Calculated properties

AM05 run on CoSnSi (space group P2₁/m) finished: cell volume V = 92.15 Å³, number of atoms in the cell = 6